Calculated properties

DFT-r2SCAN run on tetragonal Pt-Co-Zn-Hg compound Pt8Co2ZnHg (I4/mmm, tetragonal) finished: lowest zone-centre optic mode frequency (negative when imaginary) = -71.84 cm^-1
MACE-MPA-0 (machine-learned potential) run on tetragonal Cs2CdO2 (cesium cadmium oxide) (I4/mmm, tetragonal) finished: lowest zone-centre optic mode frequency (negative when imaginary) = 52.23 cm^-1
DFT-HSE06 run on Sr2Ca2Bi2S (I4/mmm), -4.5% uniaxial strain along [001], other dimensions held finished: lowest zone-centre optic mode frequency (negative when imaginary) = 40.63 cm^-1
DFT-r2SCAN run on trigonal SrMn2Sb2 (strontium manganese antimonide) (P-3m1, trigonal) (remark: not the ground state; doubtful: it relaxed to a cell whose proportions differ from the given one's by over 8%) finished: lowest zone-centre optic mode frequency (negative when imaginary) = 62.15 cm^-1
SevenNet-l3i5 (machine-learned potential) run on rhombohedral Si5CGe4 (R3m, rhombohedral) finished: lowest zone-centre optic mode frequency (negative when imaginary) = 58.04 cm^-1
PET-MAD-S 1.6 (machine-learned potential) run on Rb2Ca2AsSb (P4mm) finished: lowest zone-centre optic mode frequency (negative when imaginary) = 45.14 cm^-1
PET-OMAD-S (machine-learned potential) run on tetragonal CsLi2TeCl (I4mm, tetragonal) finished: lowest zone-centre optic mode frequency (negative when imaginary) = 53.64 cm^-1
DFT (LDA) run on tetragonal Ca4BiS2I (I4/mmm, tetragonal) finished: lowest zone-centre optic mode frequency (negative when imaginary) = 55.67 cm^-1
r²SCAN+D3(BJ) run on rhombohedral SnS2 (tin sulfide) (R-3m, rhombohedral), +1.6% biaxial (0001) strain at constant perpendicular cell length finished: lowest zone-centre optic mode frequency (negative when imaginary) = 21.85 cm^-1
DFT-PBEsol run on tetragonal Mg5ZnO6 (magnesium zinc oxide) (P-4m2, tetragonal) finished: lowest zone-centre optic mode frequency (negative when imaginary) = 132.5 cm^-1, mean phonon thermal conductivity κ_ph at a temperature of 300 K = 25.62 W/m·K, in-plane (⊥ c) lattice thermal conductivity at room temperature = 24.34 W/m·K, c-axis κ_lat at room temperature = 28.17 W/m·K, average κ_L at room temperature (isotopically pure) = 26.89 W/m·K
DFT-PBEsol run on tetragonal Pd6PTe2 (I4mm, tetragonal) finished: lowest zone-centre optic mode frequency (negative when imaginary) = -88.33 cm^-1
DFT-r2SCAN run on tetragonal AgInAt4 (I-4, tetragonal) finished: lowest zone-centre optic mode frequency (negative when imaginary) = 20.93 cm^-1
DFT-HSE06 run on tetragonal Hf-Ti-Cu compound HfTiCu (P4/mmm, tetragonal) finished: lowest zone-centre optic mode frequency (negative when imaginary) = 68.65 cm^-1
HSE12s+SOC run on rhombohedral RbTlO (rubidium thallium oxide) (R3m, rhombohedral) finished: lowest zone-centre optic mode frequency (negative when imaginary) = 56.00 cm^-1
DFT-r2SCAN run on MgY3N (Pm-3m), +3% biaxial strain in the (001) plane finished: lowest zone-centre optic mode frequency (negative when imaginary) = 114.6 cm^-1
DFT-PBEsol run on trigonal CdHg3Zn2S6 (cadmium mercury zinc sulfide) (P3m1, trigonal) finished: lowest zone-centre optic mode frequency (negative when imaginary) = 19.64 cm^-1, mean phonon thermal conductivity κ_ph at a temperature of 300 K = 1.501 W/m·K, in-plane (⊥ c) lattice thermal conductivity at room temperature = 1.787 W/m·K, average κ_L at room temperature (isotopically pure) = 1.520 W/m·K